Computed values

With LDA, we obtain for PbS4Sr2 [P2_1/m] a unit cell volume (14 atoms) of 361.6 Å³.
Calculations on BiCuI4 [Imma] with r2SCAN+rVV10 yield a unit cell volume (24 atoms) of 883.4 Å³.
Calculations on AgAl2Ru3Ti2 [I-4m2] with PET-MAD-S 1.6 (machine-learned potential) yield a unit cell volume of 229.9 Å³ and a number of atoms in the cell of 16.
With PBEsol, we obtain for Ca4In2Ga2P3N [I4mm] a unit cell volume (24 atoms) of 532.0 Å³.
Calculations on AgCu3Au3In [P-6m2] with optPBE-vdW yield a unit cell volume (Z = 1) of 133.6 Å³.
Calculations on BSc4 [R-3m] with r2SCAN yield a unit cell volume (hexagonal axes) of 614.1 Å³ and a number of formula units Z of 6.
With LAK, we obtain for Mg2AuAg [I-4m2] a unit cell volume (8 atoms) of 147.9 Å³.
With rVV10, we obtain for CF2LuSc [C2/m] a unit cell volume of 282.1 Å³ and a number of atoms in the cell of 20.
Calculations on C3Ge2Si5 [P3m1] with PET-MAD-S 1.6 (machine-learned potential) yield a unit cell volume of 135.2 Å³ and a number of atoms in the cell of 10.
Calculations on Cu2HgGeS4 [Fmm2] with r2SCAN yield a unit cell volume (Z = 4) of 636.9 Å³ and a volume per atom of 19.90 Å³.
With PBE, we obtain for Al2MoRe [P4mm] a unit cell volume of 59.52 Å³ and a number of formula units Z of 1.
With HSEsol, we obtain for CsBiN [C2/m] a unit cell volume (Z = 4) of 444.2 Å³ and a volume per atom of 37.02 Å³.
With r2SCAN+rVV10, we obtain for NO5Pu [Imm2] a unit cell volume of 196.3 Å³ and a number of atoms in the cell of 14.
With r2SCAN+rVV10, we obtain for Tl2Ni3IrTe6 [P-3m1] a unit cell volume (12 atoms) of 286.6 Å³.
With r2SCAN, we obtain for CrTe [I-4m2] (remark: not the ground state) a unit cell volume (4 atoms) of 109.4 Å³.
Calculations on LiO6OsW [P321] with r2SCAN yield a unit cell volume (Z = 3) of 275.9 Å³ and a volume per atom of 10.22 Å³.